Calculated properties

crystal; symmetry; functional; Z(VBM); quasiparticle renormalization factor Z at the CBM
Ag₂CdGeTe₂Se₂; C2, no. 5; GW (G0W0@r2SCAN); 0.70; 0.72